compound  space group  system  method  remark  result
elemental silicon-I  -  N_Si–In_Si complex  r²SCAN  -  binding energy E_b (positive if bound) for In_Si^{-} + N_Si^{+} ⇌ (In_Si-N_Si)^{0} 1.74 eV
α-quartz silicon(IV) oxide  -  B_Si–As_Si complex  HSE06  the host may rearrange around As_Si–B_Si(-2)  binding energy E_b (positive if bound) for As_Si^{-} + B_Si^{-} ⇌ (As_Si-B_Si)^{2-} -0.50 eV
m-zirconium(IV) oxide  -  Hf_Zr–Cl_O complex  r²SCAN  Cl_O–Hf_Zr(+3) has rearranged away from the named sites; the host may rearrange around Cl_O–Hf_Zr(+3); the host may rearrange around Cl_O(+3)  binding energy E_b (positive if bound) for Cl_O^{3+} + Hf_Zr^{0} ⇌ (Cl_O-Hf_Zr)^{3+} 0.01 eV
indium gallium zinc oxide  P2/m  Zn_Ga–W_In complex, an ordered alloy  HSE06  W_In(+3) may not be converged  binding energy E_b (positive if bound) for W_In^{3+} + Zn_Ga^{-} ⇌ (W_In-Zn_Ga)^{2+} 0.95 eV
2H-MoS2  P63/mmc  Nb on Mo's site next to Se on S's site  r²SCAN  -  binding energy E_b (positive if bound) for Nb_Mo^{-} + Se_S^{0} ⇌ (Nb_Mo-Se_S)^{-} -0.04 eV
cubic diindium trioxide  -  Zr_In–F_O complex  HSE06  -  binding energy E_b (positive if bound) for Fermi level at the host's own trapped hole's level -0.47 eV; binding energy E_b (positive if bound) for E_F = E_v + E_g/2 -0.47 eV; binding energy E_b (positive if bound) for n-type limit, E_F = E_c -0.47 eV; binding energy E_b (positive if bound) for neutral pair from neutral constituents -0.47 eV
alpha-quartz GeO2  P3121  Al on Ge's site next to Al on Ge's site  HSE06  -  binding energy E_b (positive if bound) for Al_Ge^{-} + Al_Ge^{0} ⇌ (Al_Ge-Al_Ge)^{-} 0.58 eV; binding energy E_b (positive if bound) for Al_Ge^{-} + Al_Ge^{-} ⇌ (Al_Ge-Al_Ge)^{2-} -1.05 eV
beta-carborundum  -  H_i–Vac_C complex  r²SCAN  the atom fills the vacancy  binding energy E_b (positive if bound) for Vac_C^{2+} + H_i^{+} ⇌ (Vac_C-H_i)^{3+} 0.83 eV